Co₁₅SiB₁₆ (Cm) / r2SCAN / unit cell volume (Z = 2): 489.6 Å³
HfTiO₄ (hafnium titanate) (C2/m) / PET-MAD-S 1.6 (machine-learned potential) / unit cell volume: 307.3 Å³ / number of atoms in the cell: 24
CePdPtGe₂ (P4/nmm) / r2SCAN / unit cell volume (10 atoms): 191.1 Å³ / volume per atom: 19.11 Å³
Pb₂MgSSe₂ (Imm2) / MACE-MPA-0 (machine-learned potential) / unit cell volume: 313.1 Å³ / number of atoms in the cell: 12 / volume per atom: 26.09 Å³
Al₄P₃As (Amm2) / AM05 / volume of the conventional unit cell: 341.4 Å³ / number of formula units Z: 2
Zr₄TiVN₆ (Amm2) / PET-OMat-S (machine-learned potential) / cell volume V: 267.9 Å³ / number of atoms in the cell: 24 / volume per atom: 11.16 Å³
WCoCuAl (P4mm) / EAM (force field) (remark: doubtful: it relaxed to a cell whose proportions differ from the given one's by over 8%) / unit cell volume: 55.50 Å³ / number of formula units Z: 1
rock-salt NaCl (Fm-3m) / PBE+D3 / unit cell volume (8 atoms): 181.2 Å³
Ge4S3Te (R3m) / vdW-DF3-opt1 / cell volume (hexagonal axes): 584.6 Å³ / number of formula units Z: 3
BaCd2Pb2 (I4/mmm) / r2SCAN / volume of the unit cell: 315.2 Å³ / number of atoms in the cell: 10
HfVP (Pnma) / r2SCAN / unit-cell volume: 178.2 Å³ / number of atoms in the cell: 12 / volume per atom: 14.85 Å³
NaSc2FeO6 (R-3) / LDA / unit-cell volume (hexagonal axes): 327.8 Å³ / number of atoms in the cell: 30
Co₃TeO₈ (P1) / r2SCAN+U / cell volume: 111.4 Å³ / number of atoms in the cell: 12
Zr₃Fe₂Au (P4/mmm) / MACE-MPA-0 (machine-learned potential) / unit-cell volume: 104.8 Å³ / number of atoms in the cell: 6
Li₂Nb₃S₆Te (Amm2) / PBEsol / volume of the conventional unit cell: 459.1 Å³ / number of formula units Z: 2 / volume per atom: 19.13 Å³
NiCu₄ (R-3m) / EAM (force field) / unit cell volume (hexagonal axes): 175.2 Å³ / number of formula units Z: 3
Eu2ZnH4Cl2 (C2) / r2SCAN / cell volume V: 290.3 Å³ / number of formula units Z: 2 / volume per atom: 16.13 Å³
Au₄HgP₁₀ (R3m) / r2SCAN / unit cell volume (hexagonal axes): 873.0 Å³ / number of atoms in the cell: 45 / volume per atom: 19.40 Å³
Ag₄MnSe₄ (I-42m) / r2SCAN / conventional cell volume (Z = 2): 405.0 Å³
L12 Ni₃Pt (Pm-3m) / revTPSS / cell volume: 46.64 Å³ / number of atoms in the cell: 4 / volume per atom: 11.66 Å³
ScTaRu (Cmcm) / r2SCAN / unit cell volume: 207.5 Å³ / number of formula units Z: 4 / volume per atom: 17.29 Å³
Bi₂RuFeO₆ (R3) / PBE / unit cell volume (hexagonal axes): 384.8 Å³ / number of atoms in the cell: 30
Pb₅CdSn₂Te₈ (Cm) / N12 / cell volume V (Z = 2): 1058 Å³
Nb2SiO7 (P2) / r2SCAN+rVV10 / cell volume: 1028 Å³ / number of atoms in the cell: 80
cubic CaTiO3 (Pm-3m) / r2SCAN / unit cell volume: 57.51 Å³ / number of formula units Z: 1
PtAlPb (F-43m) / TPSS / unit cell volume: 256.4 Å³ / number of atoms in the cell: 12
RbOs2O6 (Fd-3m) / r2SCAN+rVV10 / volume of the conventional unit cell (72 atoms): 1039 Å³
SnGeTe3 (P-31m) / r2SCAN+rVV10 / unit-cell volume (Z = 2): 317.5 Å³ / volume per atom: 31.75 Å³
ZrHgSnTe (P4/nmm) / r2SCAN / conventional cell volume (8 atoms): 206.8 Å³
AgBr (silver bromide) (F-43m) / r2SCAN+D3(BJ) / unit-cell volume (8 atoms): 238.3 Å³
θ-tantalum nitride / SevenNet-l3i5 (machine-learned potential) / cell volume: 21.92 Å³ / number of atoms in the cell: 2 / volume per atom: 10.96 Å³
YAgPo₂ (P3m1) / HSE06 / volume of the conventional unit cell: 139.2 Å³ / number of atoms in the cell: 4 / volume per atom: 34.81 Å³